Computed values

Compound	Method	Remark	Result
amorphous Si87Ba13 oxynitride with 55% N	r2SCAN+rVV10	a learned potential made the glass; this method failed its lab check; its conductivities tend to be low	Allen–Feldman thermal conductivity κAF at T = 600 K 1.13 W m⁻¹ K⁻¹
melt-quenched amorphous 61.3Ta2O5–24.2BaO–14.5GeO2 (mol%)	r2SCAN+rVV10	a learned potential made the glass; this method failed its lab check; its conductivities tend to be low	Allen–Feldman thermal conductivity κAF at T = 600 K 0.704 W m⁻¹ K⁻¹
melt-quenched amorphous 68.3SnO2–24.2In2O3–7.5WO3 (mol%)	r2SCAN+rVV10	a learned potential made the glass; this method failed its lab check; its conductivities tend to be low	Allen–Feldman thermal conductivity κAF at T = 600 K 0.849 W m⁻¹ K⁻¹
amorphous Si58Y37Al5 oxynitride with 44% N	r2SCAN+rVV10	a learned potential made the glass; this method failed its lab check; its conductivities tend to be low	Allen–Feldman thermal conductivity κAF at T = 100 K 0.402 W m⁻¹ K⁻¹; Allen–Feldman thermal conductivity κAF at T = 150 K 0.572 W m⁻¹ K⁻¹; Allen–Feldman thermal conductivity κAF at T = 200 K 0.696 W m⁻¹ K⁻¹; Allen–Feldman thermal conductivity κAF at T = 250 K 0.786 W m⁻¹ K⁻¹; Allen–Feldman thermal conductivity κAF at T = 400 K 0.944 W m⁻¹ K⁻¹; Allen–Feldman thermal conductivity κAF at T = 500 K 0.998 W m⁻¹ K⁻¹
melt-quenched amorphous 46.4HfO2–19Al2O3–34.5ZrO2 (mol%)	r2SCAN+rVV10	a learned potential made the glass; this method failed its lab check; its conductivities tend to be low	Allen–Feldman thermal conductivity κAF at T = 100 K 0.406 W m⁻¹ K⁻¹; Allen–Feldman thermal conductivity κAF at T = 150 K 0.593 W m⁻¹ K⁻¹; Allen–Feldman thermal conductivity κAF at T = 200 K 0.739 W m⁻¹ K⁻¹; Allen–Feldman thermal conductivity κAF at T = 250 K 0.847 W m⁻¹ K⁻¹; Allen–Feldman thermal conductivity κAF at T = 400 K 1.03 W m⁻¹ K⁻¹; Allen–Feldman thermal conductivity κAF at T = 500 K 1.08 W m⁻¹ K⁻¹
melt-quenched amorphous Sb16Se50Te34	r2SCAN+rVV10	a learned potential made the glass; this method failed its lab check; its conductivities tend to be low	Allen–Feldman thermal conductivity κAF at T = 600 K 0.145 W m⁻¹ K⁻¹
melt-quenched amorphous 57.1HfO2–25.4SiO2–5.8Al2O3–11.6MgO (mol%)	r2SCAN+rVV10	a learned potential made the glass; this method failed its lab check; its conductivities tend to be low	Allen–Feldman thermal conductivity κAF at T = 100 K 0.359 W m⁻¹ K⁻¹; Allen–Feldman thermal conductivity κAF at T = 150 K 0.498 W m⁻¹ K⁻¹; Allen–Feldman thermal conductivity κAF at T = 200 K 0.602 W m⁻¹ K⁻¹; Allen–Feldman thermal conductivity κAF at T = 250 K 0.678 W m⁻¹ K⁻¹; Allen–Feldman thermal conductivity κAF at T = 400 K 0.806 W m⁻¹ K⁻¹; Allen–Feldman thermal conductivity κAF at T = 500 K 0.848 W m⁻¹ K⁻¹
melt-quenched amorphous 25.2Al2O3–21.1Ta2O5–37.4HfO2–16.3La2O3 (mol%)	r2SCAN+rVV10	a learned potential made the glass; this method failed its lab check; its conductivities tend to be low	Allen–Feldman thermal conductivity κAF at T = 100 K 0.365 W m⁻¹ K⁻¹; Allen–Feldman thermal conductivity κAF at T = 150 K 0.504 W m⁻¹ K⁻¹; Allen–Feldman thermal conductivity κAF at T = 200 K 0.609 W m⁻¹ K⁻¹; Allen–Feldman thermal conductivity κAF at T = 250 K 0.687 W m⁻¹ K⁻¹; Allen–Feldman thermal conductivity κAF at T = 400 K 0.818 W m⁻¹ K⁻¹; Allen–Feldman thermal conductivity κAF at T = 500 K 0.860 W m⁻¹ K⁻¹
melt-quenched amorphous 56.8Al2O3–30.5SiO2–12.7Bi2O3 (mol%)	r2SCAN+rVV10	a learned potential made the glass; this method failed its lab check; its conductivities tend to be low	Allen–Feldman thermal conductivity κAF at T = 600 K 1.22 W m⁻¹ K⁻¹
melt-quenched amorphous 42.9La2O3–57.1ZrO2 (mol%)	r2SCAN+rVV10	a learned potential made the glass; this method failed its lab check; its conductivities tend to be low	Allen–Feldman thermal conductivity κAF at T = 600 K 0.898 W m⁻¹ K⁻¹
melt-quenched amorphous Al0.42Y0.32Hf0.26O0.902N0.486	r2SCAN+rVV10	a learned potential made the glass; this method failed its lab check; its conductivities tend to be low	Allen–Feldman thermal conductivity κAF at T = 600 K 0.934 W m⁻¹ K⁻¹
melt-quenched amorphous 39.9In2O3–60.1ZnO (mol%)	r2SCAN+rVV10	a learned potential made the glass; this method failed its lab check; its conductivities tend to be low	Allen–Feldman thermal conductivity κAF at T = 600 K 0.880 W m⁻¹ K⁻¹
melt-quenched amorphous 89Ta2O5–11La2O3 (mol%)	r2SCAN+rVV10	a learned potential made the glass; this method failed its lab check; its conductivities tend to be low	Allen–Feldman thermal conductivity κAF at T = 600 K 0.751 W m⁻¹ K⁻¹
melt-quenched amorphous 43.2Ta2O5–16.8Nb2O5–24ZrO2–16HfO2 (mol%)	r2SCAN+rVV10	a learned potential made the glass; this method failed its lab check; its conductivities tend to be low	Allen–Feldman thermal conductivity κAF at T = 600 K 0.878 W m⁻¹ K⁻¹
melt-quenched amorphous C55H35Si10 (2.283 g/cc)	r2SCAN+rVV10	a learned potential made the glass; the glass is under strong stress; this method failed its lab check; its conductivities tend to be low	Allen–Feldman thermal conductivity κAF at T = 100 K 0.386 W m⁻¹ K⁻¹; Allen–Feldman thermal conductivity κAF at T = 150 K 0.613 W m⁻¹ K⁻¹; Allen–Feldman thermal conductivity κAF at T = 200 K 0.798 W m⁻¹ K⁻¹; Allen–Feldman thermal conductivity κAF at T = 250 K 0.944 W m⁻¹ K⁻¹; Allen–Feldman thermal conductivity κAF at T = 400 K 1.22 W m⁻¹ K⁻¹; Allen–Feldman thermal conductivity κAF at T = 500 K 1.33 W m⁻¹ K⁻¹
amorphous Ti83Ta17 oxide	r2SCAN+rVV10	a learned potential made the glass; this method failed its lab check; its conductivities tend to be low	Allen–Feldman thermal conductivity κAF at T = 100 K 0.468 W m⁻¹ K⁻¹; Allen–Feldman thermal conductivity κAF at T = 150 K 0.694 W m⁻¹ K⁻¹; Allen–Feldman thermal conductivity κAF at T = 200 K 0.863 W m⁻¹ K⁻¹; Allen–Feldman thermal conductivity κAF at T = 250 K 0.985 W m⁻¹ K⁻¹; Allen–Feldman thermal conductivity κAF at T = 400 K 1.19 W m⁻¹ K⁻¹; Allen–Feldman thermal conductivity κAF at T = 500 K 1.25 W m⁻¹ K⁻¹
melt-quenched amorphous SiO0.396N1.07	r2SCAN+rVV10	a learned potential made the glass; this method failed its lab check; its conductivities tend to be low	Allen–Feldman thermal conductivity κAF at T = 100 K 0.466 W m⁻¹ K⁻¹; Allen–Feldman thermal conductivity κAF at T = 150 K 0.756 W m⁻¹ K⁻¹; Allen–Feldman thermal conductivity κAF at T = 200 K 0.983 W m⁻¹ K⁻¹; Allen–Feldman thermal conductivity κAF at T = 250 K 1.16 W m⁻¹ K⁻¹; Allen–Feldman thermal conductivity κAF at T = 400 K 1.47 W m⁻¹ K⁻¹; Allen–Feldman thermal conductivity κAF at T = 500 K 1.58 W m⁻¹ K⁻¹
amorphous Ta44Zr33Al23 oxide	r2SCAN+rVV10	a learned potential made the glass; this method failed its lab check; its conductivities tend to be low	Allen–Feldman thermal conductivity κAF at T = 600 K 0.982 W m⁻¹ K⁻¹
melt-quenched amorphous Ge25Se75	r2SCAN+rVV10	a learned potential made the glass; this method failed its lab check; its conductivities tend to be low	Allen–Feldman thermal conductivity κAF at T = 100 K 0.126 W m⁻¹ K⁻¹; Allen–Feldman thermal conductivity κAF at T = 150 K 0.135 W m⁻¹ K⁻¹; Allen–Feldman thermal conductivity κAF at T = 200 K 0.139 W m⁻¹ K⁻¹; Allen–Feldman thermal conductivity κAF at T = 250 K 0.142 W m⁻¹ K⁻¹; Allen–Feldman thermal conductivity κAF at T = 400 K 0.144 W m⁻¹ K⁻¹; Allen–Feldman thermal conductivity κAF at T = 500 K 0.145 W m⁻¹ K⁻¹
amorphous Sn65In29W6 oxide	r2SCAN+rVV10	a learned potential made the glass; this method failed its lab check; its conductivities tend to be low	Allen–Feldman thermal conductivity κAF at T = 100 K 0.429 W m⁻¹ K⁻¹; Allen–Feldman thermal conductivity κAF at T = 150 K 0.569 W m⁻¹ K⁻¹; Allen–Feldman thermal conductivity κAF at T = 200 K 0.666 W m⁻¹ K⁻¹; Allen–Feldman thermal conductivity κAF at T = 250 K 0.734 W m⁻¹ K⁻¹; Allen–Feldman thermal conductivity κAF at T = 400 K 0.842 W m⁻¹ K⁻¹; Allen–Feldman thermal conductivity κAF at T = 500 K 0.875 W m⁻¹ K⁻¹
melt-quenched amorphous 95Al2O3–5La2O3 (mol%)	r2SCAN+rVV10	a learned potential made the glass; this method failed its lab check; its conductivities tend to be low	Allen–Feldman thermal conductivity κAF at T = 600 K 1.74 W m⁻¹ K⁻¹
melt-quenched amorphous Sn7Te62S31	r2SCAN+rVV10	a learned potential made the glass; this method failed its lab check; its conductivities tend to be low	Allen–Feldman thermal conductivity κAF at T = 100 K 0.135 W m⁻¹ K⁻¹; Allen–Feldman thermal conductivity κAF at T = 150 K 0.140 W m⁻¹ K⁻¹; Allen–Feldman thermal conductivity κAF at T = 200 K 0.143 W m⁻¹ K⁻¹; Allen–Feldman thermal conductivity κAF at T = 250 K 0.144 W m⁻¹ K⁻¹; Allen–Feldman thermal conductivity κAF at T = 400 K 0.145 W m⁻¹ K⁻¹; Allen–Feldman thermal conductivity κAF at T = 500 K 0.145 W m⁻¹ K⁻¹
amorphous Ge35Te50Se15	r2SCAN+rVV10	a learned potential made the glass; this method failed its lab check; its conductivities tend to be low	Allen–Feldman thermal conductivity κAF at T = 100 K 0.133 W m⁻¹ K⁻¹; Allen–Feldman thermal conductivity κAF at T = 150 K 0.138 W m⁻¹ K⁻¹; Allen–Feldman thermal conductivity κAF at T = 200 K 0.141 W m⁻¹ K⁻¹; Allen–Feldman thermal conductivity κAF at T = 250 K 0.142 W m⁻¹ K⁻¹; Allen–Feldman thermal conductivity κAF at T = 400 K 0.143 W m⁻¹ K⁻¹; Allen–Feldman thermal conductivity κAF at T = 500 K 0.143 W m⁻¹ K⁻¹